When orthorhombic Mn$_{2}$Ca$_{3}$O$_{5}$ (#71) is calculated with r²SCAN, the a is 3.290 Å, the lattice parameter b is 3.809 Å, the lattice parameter c is 19.77 Å, the density is 4.157 g cm⁻³ and the mean NN distance is 2.054 Å.

When orthorhombic AlZr$_{3}$N (#63) is calculated with r²SCAN, the V$_{zz}$(Al) is 2.77 ×10²¹ V/m², the Al quadrupolar asymmetry parameter η$_{Q}$ is 0.62, the size of the Al NMR quadrupolar coupling C$_{Q}$ is 9.82 MHz, the highest ν$_{NQR}$(Al) is 2.77 MHz, the V$_{zz}$(N) is -0.48 ×10²¹ V/m² and the N quadrupolar asymmetry parameter η$_{Q}$ is 0.10.

We ran GGA-PBEsol on hexagonal CoRuTa (#194) and found that its elastic tensor component C$_{33}$ is 497.1 GPa, its elastic tensor component C$_{44}$ is 75.20 GPa, its Poisson's ratio (Hill) is 0.323, its longitudinal wave speed c$_{L}$ in a polycrystal is 5.565 km s⁻¹, its polycrystalline transverse sound velocity is 2.849 km s⁻¹ and its Θ$_{D}$ (elastic) is 399.6 K.

When monoclinic AlInSc$_{2}$N$_{4}$ (#10) is calculated with r²SCAN, the Θ$_{D}$ (elastic) is 737.3 K.

We ran r²SCAN+rVV10 on rhombohedral AgCaSeCl (#166) and found that its orientationally averaged effective hole mass (harmonic average) is 0.788 m_0.

When interstitial lithium (Li$_\text{i}$) in tetragonal copper selenophosphate (#121) (under the most favorable growth conditions for the defect) is calculated with r²SCAN with HSE06 band edges (remark: further charges may be stable), the formation energy at the VBM for charge state +1 is 0.78 eV.

When In2WO6 (P42/mnm) is calculated with r²SCAN, the energy above the convex hull is 23 meV atom⁻¹, the atomization energy per atom is 5.35 eV/atom, the density is 7.63 g cm⁻³ and the ΔE$_{f}$ with SOC is -2.027 eV/atom.

When monoclinic C$_{2}$As$_{2}$F$_{12}$N$_{2}$Te$_{4}$ (#14) is calculated with rVV10 (remark: doubtful), the electron effective mass m* is 1.91 m_0.

When a bilayer with ZrSeS on top of W$_{0.25}$Mo$_{0.75}$S$_{2}$ is calculated with r²SCAN+rVV10, the interlayer binding energy per unit area is 15.76 meV Å⁻², the interlayer distance is 3.313 Å and the interface dipole Δ is 0.048 eV.

We ran r²SCAN on SrPd3Ag2 (P6/mmm) and found that its CIE L* is 79, its CIELAB a* (+ red, − green) is 1, its b* is 2 and its chroma in the CIE L*a*b* colour space is 2.

When orthorhombic Ni$_{2}$Pd$_{3}$RuSi$_{3}$ (#38) is calculated with GGA-PBEsol, the lowest zone-center optical phonon frequency (negative if imaginary) is 89.86 cm⁻¹.

When tetragonal Ni$_{2}$HfCa (#123) is calculated with GGA-PBEsol (remark: without LO-TO splitting), the highest Γ-point phonon frequency is 195 cm⁻¹.

We ran r²SCAN on cubic Zn$_{6}$Mo (#225) and found that its highest phonon frequency ω$_{max}$ is 252 cm⁻¹, its average phonon frequency ⟨ω⟩ is 148 cm⁻¹, its Debye temperature from the mean phonon frequency is 283 K, its width of the largest phonon bandgap is 0 cm⁻¹, its E$_{ZPE}$ is 27.5 meV atom⁻¹ and its specific heat capacity at constant volume c$_{V}$ (T = 298 K) is 0.341 J/g·K.

When BaSnV2O8 (P-3) is calculated with r²SCAN, the conduction-band density-of-states effective mass is 5.3 m_0, the conduction band effective density of states N$_{c}$ at 300 K is 3.1e+20 cm⁻³, the energy separation to the next conduction band is 0.34 eV, the hole effective mass m$_{p}$* is 3.3 m_0, the hole DOS effective mass is 12 m_0 and the effective valence band density of states (300 K) is 1.1e+21 cm⁻³.

We ran r²SCAN on monoclinic zinc succinate (#15) and found that its frequency of the highest polar LO mode is 3096 cm⁻¹.

We ran r²SCAN and HSE06 on Rb2CuV2O4(PO4)2 (P21/c) and found that its frequency of the most intense IR-active phonon is 985 cm⁻¹, its integrated intensity of the strongest infrared absorption band is 2336 km/mol, its total infrared intensity is 13356 km/mol and its frequency of the highest polar LO mode is 1143 cm⁻¹.